Simulation summary

Within DFT-r2SCAN, CdZn2SeTeS in Cm is found to have a unit cell volume (Z = 4) of 609.7 Å³. Ge5TeSe4 in C2/m was studied in DFT-r2SCAN, where its unit cell volume equals 463.0 Å³ and its number of formula units Z equals 2.